Simulation summary

| formula | space group | method | remark | result |
|---|---|---|---|---|
| GaNbC2 | P63mc, No. 186 | PET-OMat-S (machine-learned potential) | - | cell volume 110.7 Å³; number of atoms in the cell 8 |
| Bi4Sb2S9 | C2/c, No. 15 | r²SCAN+rVV10 | - | cell volume 1667 Å³; number of atoms in the cell 60 |
| Sc3Rh3Fe2CoCd3 | Imm2, No. 44 | PBEsol | - | cell volume 371.7 Å³; number of formula units Z 2 |
| HfNb3S6Te2 | P3m1, No. 156 | rVV10 | - | cell volume (12 atoms) 270.7 Å³ |
| WP2Se7 | P1, No. 1 | r²SCAN+rVV10 | - | cell volume 1063 Å³; number of atoms in the cell 40 |
| SiC | P42/mnm, No. 136 | Tersoff (force field) | - | cell volume 84.01 Å³; number of formula units Z 4 |
| TaNi5Al4 | P4/mmm, No. 123 | PBEsol | - | cell volume (Z = 1) 121.5 Å³ |
| LaSeCl | Pmmn, No. 59 | SevenNet-l3i5+D3(BJ) (machine-learned potential) | doubtful: it relaxed to a cell whose proportions differ from the given one's by over 8% | cell volume 170.5 Å³; number of formula units Z 2; volume per atom 28.41 Å³ |
| CsRhCd4As2 | P4/mmm, No. 123 | r2SCAN | - | cell volume (8 atoms) 211.8 Å³ |
| Na3CuI4 | R-3m, No. 166 | PBE | - | cell volume (hexagonal axes) 755.0 Å³; number of formula units Z 3 |
| BaMn2SiP | I4mm, No. 107 | r2SCAN | - | cell volume 212.9 Å³; number of formula units Z 2 |
| GaAlAsSb | R3m, No. 160 | PBEsol | - | cell volume (hexagonal axes) 620.7 Å³; number of atoms in the cell 24 |